Simulation summary

## BaSe in R3m
r2SCAN+rVV10 results
energy above hull: 80 meV/atom
cohesive energy: 4.78 eV/atom
density: 4.99 g/cm³
measured: BaSe (Fm-3m): cohesive energy = 186 kcal/mol, or 4.03 eV per atom (six-coordinate structure); BaSe (cubic, Fm-3m): density = 5.02 g/cm³ (298 K)

## Y6RuTe2 in P-62m
r2SCAN+rVV10 results
mean Bader basin volume (Y): 20.1 Å³
mean Bader basin volume (Ru): 40.3 Å³
mean Bader basin volume (Te): 39.6 Å³

## Ta3Co in Pm-3n
r2SCAN results
quadrupole coupling size (Co): 4.37 MHz
highest NQR line (Co): 0.892 MHz

## C4H14N2O10Te2V2 in P-1
HSE06 results
electronic permittivity: 3.33
refractive index: 1.83
birefringence: 0.209
reflectance below the gap: 0.085
electronic polarisability: 34.3 Å³ per formula unit

## TaCo4Al3 in I4/mmm
SevenNet-l3i5 (machine-learned potential) results
elastic constant C44: 93.12 GPa
Poisson's ratio (Hill average): 0.353
longitudinal speed of sound in a polycrystal: 5.853 km/s
transverse speed of sound in a polycrystal: 2.788 km/s
elastic Debye temperature: 402.3 K

## monolayer Bi2Se3 supported on 1T-TaS2
r2SCAN+rVV10 results
unrelaxed work of separation: 0.272 J/m²
spacing: 3.207 Å
work function of the contact: 5.209 eV

## CaPdO3 in P63/mmc
PBEsol results
volume: 13 Å³/atom

## Y2FeRhGa4 in Amm2
r2SCAN results
electrons per atom (filled shells, Ga 4s): 1.1
band centre from the Fermi level (filled shells, Ga 4s): -6.70 eV
electrons per atom (filled shells, Ga 4p): 2.3
band centre from the Fermi level (filled shells, Ga 4p): -2.81 eV

## Ag2Ta4O11 in R-3c
r2SCAN results
rms displacement at 298 K (Ag, c): 0.143 Å
rms displacement at 298 K (Ag, perpendicular to c): 0.140 Å
rms displacement at 298 K (Ta, c): 0.066 Å
rms displacement at 298 K (Ta, perpendicular to c): 0.070 Å
rms displacement at 298 K (O, c): 0.085 Å
rms displacement at 298 K (O, perpendicular to c): 0.088 Å

## LaY3Co8P8 in P4/mmm
r2SCAN results
remark: metallic, and in good metals electrons carry most of the heat
bulk over shear modulus: 1.49
longitudinal sound speed: 6.43 km/s
transverse sound speed: 3.83 km/s
mean sound speed: 4.24 km/s
Debye temperature: 520 K
minimum lattice thermal conductivity: 1.3 W/(m K)

## Mg2NiAg in P4/mmm
r2SCAN results
nearest neighbours (Mg–Ag): 2.74 Å
nearest neighbours (Mg–Ni): 2.74 Å

## Ca2Cu in Pnma
r2SCAN+rVV10 results
remark: without LO-TO splitting
highest zone-center phonon: 191 cm-1